First-principles data

Calculations on the Ta-Ru-Rh-Al compound TaRuRhAl (F-43m) with r2SCAN yield a C11 of 235 GPa, a C12 of 238 GPa and a C44 of 113 GPa.
Calculations on hafnium substituting for germanium neighboring the germanium vacancy in quartz-type germanium dioxide with HSE06 yield a net spin moment at charge 0 of 0 Bohr magnetons and a net spin moment at charge -1 of 1 Bohr magnetons.
With r²SCAN+rVV10, we obtain for a tetragonal WSi2(001)/cubic CaO(100) stack (remark: this method failed a lab check: work of separation) a work of separation of 0.938 J/m^2.
Calculations on AcH(CN2) (P21/m) with r2SCAN yield an electron effective mass mn* (density of states) of 1.7 m_e, an effective density of states in the conduction band at 300 K of 5.4e+19 per cm³, a splitting between the lowest and second-lowest conduction bands of 0.40 eV, a hole mass of 1.8 m_e, a valence band DOS mass of 4.4 m_e and a 300 K effective density of valence-band states NV of 2.3e+20 per cm³.
With r2SCAN, we obtain for the iron ruthenium phosphide FeRuP4 (P2/m) (at T = 300 K) an ω at 50% κph accumulation (100 nm grains) of 188 1/cm and an ω at 90% κph accumulation (100 nm grains) of 317 1/cm.
Calculations on amorphous 86.5HfO2·8.1Ta2O5·5.4ZrO2 with r²SCAN+rVV10 (remark: a learned potential made the glass; this method failed its lab check; its conductivities tend to be low) yield a κAF at 600 K of 1.00 W/(m K).
With r2SCAN, we obtain for the barium rhodium ruthenium oxide Ba8Rh3RuO16 (I4/mmm) an oxygen 2p occupation number per atom of 5.1 and a centroid of the occupied O 2p PDOS (EF = 0) of -2.96 eV.
With PET-OMAD-S (machine-learned potential), we obtain for the calcium platinum phosphide CaPtP (P63/mmc) (remark: without LO-TO splitting) a highest Γ-point phonon frequency of 359 1/cm.
Calculations on the nickel arsenide Ni7As (Fm-3m) with r2SCAN yield a calculated band-gap energy of 0.00 eV.
Calculations on Te in place of Si at the interface of NiSi(001) on Si(001) (0.56×10¹⁴ per cm²) with r2SCAN (remark: a nearly equal site gives another shift; the contact is strongly strained; the reference site may not be converged; an idealized interface; this method failed its lab check) yield a segregation energy relative to bulk silicon of -2.17 eV and a segregation energy E_seg from the NiSi interior of -2.29 eV.
With r2SCAN, we obtain for the rhodium boride Rh3B2 (Fdd2) an average Bader charge of Rh of -0.13 e and an average Bader charge of B of 0.19 e.
With PBEsol, we obtain for WPdSi2 (P4/mmm) an elastic stiffness c13 of 150.6 GPa, an elastic stiffness c33 of 312.4 GPa, an elastic stiffness c44 of 24.25 GPa, an isotropically averaged Drude plasma energy of 5.377 eV, an ωp (basal plane) of 6.128 eV and an intraband plasma frequency ωp (E ∥ c) of 3.410 eV.
With r²SCAN with HSE06 band edges, we obtain for Mg on Al's site in Al2Si2O7 (C2/c) (in the growth that favours it most) (remark: further charges may be stable) a midgap formation energy of 0.04 eV.
With LDA, we obtain for C16H24F4CuN2 (C2) a net magnetization of 0.02 μB per atom.
Calculations on CdIn2Te2Se2 (P1) with r²SCAN+rVV10 yield a calculated minimum direct band gap with spin-orbit coupling of 1.09 eV.
With r2SCAN, we obtain for half-Heusler ZrCoBi (remark: without LO-TO splitting) a highest Γ-point phonon frequency of 218 1/cm.
Calculations on the zinc tin fluoride ZnSnF4 (C2/c) with r2SCAN yield an effective mass of electrons of 1.50 m_e.
Calculations on ZrV2Al5 (I4/mmm) with r2SCAN yield a d ln μ/d ln V of the magnetic moment μ of 13.9 and a modulus of hydrostatic compression of 102 GPa.
With r²SCAN+D3(BJ), we obtain for CH3SiNO (Pnma) an effective mass of electrons of 1.08 m_e.
With r²SCAN+rVV10, we obtain for a CrB-type TaB(010)/cubic CaO(100) stack, coincidence cell 2 (remark: this method failed a lab check: work of separation) a work of separation of 0.977 J/m^2.
With r²SCAN+rVV10, we obtain for the neutral antimony vacancy in scandium bismuth antimonide Sc4BiSb3 (I4/mmm) (Wyckoff position 4d at (0, 0.5, 0.25), in the Sb-rich limit) an unrelaxed formation energy E_f of 3.51 eV and a total moment difference (final − initial) of 0.0 Bohr magnetons.
Calculations on the strontium bismuth manganese oxide SrBiMn2O6 (Cm) with r²SCAN+U (remark: metallic, and in good metals electrons carry most of the heat) yield a bulk modulus divided by modulus of rigidity of 1.88, a P-wave velocity VP of 5.84 km/s, a vt of 3.26 km/s, a Debye velocity of 3.63 km/s, a θ_Debye of 475 K and a κ_min of 1.3 W/(m K).
Calculations on NaMn(CO3)2 (P-1) with r²SCAN+U yield an antiferromagnetic-to-paramagnetic transition temperature of 26 K, a magnetic transition temperature from mean-field theory (MFT) of 57 K, a θCW of -5.9 K, a bandwidth of the spin-wave dispersion of 11 meV and a maximum magnon velocity of 3.2 km/s.
Calculations on cubic perovskite BaNbO3 (Pm-3m) with r2SCAN yield a reflectance difference between polarizations at 633 nm of 0 points.
With optB88-vdW, we obtain for neutral antisite iridium on the aluminum sublattice in calcium iridium aluminum silicide CaIrAl4Si2 (P4/mmm) (32-atom host supercell) an electronic density of states near the Fermi level (within about 0.4 eV) of 0.270 states/eV per atom.
Calculations on the Co-Ru-Ga compound Co3RuGa4 (Pmmm) with r2SCAN yield a C11 of 262 GPa, a C12 of 135 GPa, a C13 of 121 GPa, a C22 of 330 GPa, a C23 of 97.8 GPa and a C33 of 318 GPa.
Calculations on the thallium silver manganese sulfide TlAg2MnS4 (I-42m) with HSE06 yield a calculated band-gap energy of 0.00 eV.
With r2SCAN, we obtain for the Fe-Ni-Pt compound Fe2NiPt8 (C2/m) a calculated band-gap energy of 0.00 eV.
With r2SCAN, we obtain for SrPd5Sn3 (Cmcm) a formation energy of -0.61 eV per atom.
Calculations on CdSiCl6 (R-3) with PBEsol yield a GH of 17.93 GPa, a Young's modulus (Voigt–Reuss–Hill average) of 45.49 GPa, an elastic stiffness c11 of 50.86 GPa, an elastic stiffness c12 of 15.51 GPa and an elastic stiffness c13 of 24.13 GPa.
With r2SCAN, we obtain for the (010) surface plane of lead tin sulfide Pb4SnS5 (C2/m) (film 8.3 angstroms in thickness) a nearest-neighbor distance averaged over all atoms of 2.696 Å, a geometric slab thickness excluding atomic radii of 6.644 Å and a shortest interatomic distance of 2.599 Å.
Calculations on RhSbTe (P213) with r2SCAN yield a specific heat cv at 298 K of 0.202 J g⁻¹ K⁻¹.